* Sn4C2TeSe (space group P-6m2): HISS cell volume V 157.4 Å³, number of formula units Z 1, volume per atom 19.68 Å³
* tetragonal K2AgOBr (space group P4/mmm, #123): GAM unit cell volume (Z = 1) 133.5 Å³
* orthorhombic strontium silver copper silicide (SrAgCuSi2) (space group F222, #22): BEEF-vdW cell volume V (20 atoms) 387.4 Å³
* LiFe4S5 (space group P2/c): DFT-r2SCAN cell volume 397.6 Å³, number of formula units Z 2, volume per atom 19.88 Å³
* tetragonal yttrium cobalt silicide (YCo2Si2) (space group I4/mmm, #139): DFT-r2SCAN cell volume V (Z = 2) 144.3 Å³
* orthorhombic cesium cadmium gold selenide (CsCdAuSe2) (space group Cmme, #67): r2SCAN+rVV10 cell volume V (Z = 4) 602.0 Å³
* hexagonal neodymium nickel chloride (Nd2Ni2Cl) (space group P63/mmc, #194): DFT-r2SCAN unit cell volume (Z = 2) 222.9 Å³
* trigonal In5AlP3Sb3 (space group P3m1, #156): optPBE-vdW unit cell volume 367.5 Å³, number of atoms in the cell 12, volume per atom 30.62 Å³
* rock-salt BaO (space group Fm-3m): DFT-PBE cell volume 172.5 Å³, number of formula units Z 4
* orthorhombic calcium nickel gold arsenide (CaNiAu5As3) (space group Cmc21, #36): DFT-r2SCAN cell volume (Z = 4) 758.8 Å³
* In2GaAlP4 (space group Pmm2): DFT-PBEsol cell volume V 181.8 Å³, number of atoms in the cell 8
* hexagonal palladium vanadium molybdenum nitride (Pd4VMo7N6) (space group P-6m2, #187): DFT-r2SCAN volume of the unit cell (18 atoms) 208.3 Å³